Computed values

Formula, Symmetry, System, Functional, Volume [Å³/atom]
K4Pa3NpN8, #166, -, r²SCAN, 17.7
TaRhCo2, #123, (100)-plane biaxial strain: -3%, PET-OMat-S (machine-learned potential), 12.6